Simulation summary

In₃Pt₂ (P3̄m1) / r2SCAN+rVV10 / cell volume: 99.25 Å³ / number of formula units Z: 1